Task: estimate the r²SCAN result for YAgSeS [Cmm2].
Answer: phonon entropy Sph(50 K) 24.8 J/(mol K), phonon entropy Sph(100 K) 62.8 J/(mol K), phonon entropy Sph(200 K) 119.6 J/(mol K), phonon entropy Sph(298 K) 156.4 J/(mol K), phonon entropy Sph(600 K) 224.4 J/(mol K) and phonon entropy Sph(1000 K) 275.2 J/(mol K)

Task: estimate the r²SCAN+U result for BaSr2CrO5 (barium strontium chromium oxide) [I4/mcm].
Answer: phonon entropy Sph(50 K) 21.6 J/(mol K), phonon entropy Sph(100 K) 75.6 J/(mol K), phonon entropy Sph(200 K) 171.9 J/(mol K), phonon entropy Sph(298 K) 242.1 J/(mol K), phonon entropy Sph(600 K) 384.3 J/(mol K) and phonon entropy Sph(1000 K) 495.0 J/(mol K)

Q: What does r²SCAN+U give for NiSeO4 [Cmcm]?
A: The phonon entropy Sph(50 K) is 5.4 J/(mol K), the phonon entropy Sph(100 K) is 24.6 J/(mol K), the phonon entropy Sph(200 K) is 69.6 J/(mol K), the phonon entropy Sph(298 K) is 108.0 J/(mol K), the phonon entropy Sph(600 K) is 194.4 J/(mol K) and the phonon entropy Sph(1000 K) is 265.8 J/(mol K).

Task: estimate the r²SCAN+U result for Sr2Ti6O13 [C2/m].
Answer: phonon entropy Sph(50 K) 29 J/(mol K), phonon entropy Sph(100 K) 101 J/(mol K), phonon entropy Sph(200 K) 267 J/(mol K), phonon entropy Sph(298 K) 410 J/(mol K), phonon entropy Sph(600 K) 724 J/(mol K) and phonon entropy Sph(1000 K) 981 J/(mol K)

In experiments on Pd4Se (P-421c), the standard entropy is 200.1 J/(mol K) (298.15 K, calorimetry).
Task: estimate the r²SCAN result for Pd4Se (palladium selenide) [P-42_1c].
Answer: phonon entropy Sph(50 K) 26.5 J/(mol K), phonon entropy Sph(100 K) 77.0 J/(mol K), phonon entropy Sph(200 K) 150.5 J/(mol K), phonon entropy Sph(298 K) 197.5 J/(mol K), phonon entropy Sph(600 K) 283.0 J/(mol K) and phonon entropy Sph(1000 K) 346.5 J/(mol K)

Task: estimate the r²SCAN result for SrZn(OH)4·H2O [P-1].
Answer: phonon entropy Sph(50 K) 20 J/(mol K), phonon entropy Sph(100 K) 61 J/(mol K), phonon entropy Sph(200 K) 140 J/(mol K), phonon entropy Sph(298 K) 208 J/(mol K), phonon entropy Sph(600 K) 359 J/(mol K) and phonon entropy Sph(1000 K) 489 J/(mol K)

Task: estimate the r²SCAN+rVV10 result for Rb2Se3 (rubidium selenide) [Cmc2_1].
Answer: phonon entropy Sph(50 K) 50.5 J/(mol K), phonon entropy Sph(100 K) 112.0 J/(mol K), phonon entropy Sph(200 K) 189.0 J/(mol K), phonon entropy Sph(298 K) 237.0 J/(mol K), phonon entropy Sph(600 K) 323.0 J/(mol K) and phonon entropy Sph(1000 K) 386.5 J/(mol K)

Task: estimate the r²SCAN result for RbLiF2 (rubidium lithium fluoride) [C2/c].
Answer: phonon entropy Sph(50 K) 15.2 J/(mol K), phonon entropy Sph(100 K) 41.6 J/(mol K), phonon entropy Sph(200 K) 85.2 J/(mol K), phonon entropy Sph(298 K) 116.8 J/(mol K), phonon entropy Sph(600 K) 180.8 J/(mol K) and phonon entropy Sph(1000 K) 230.4 J/(mol K)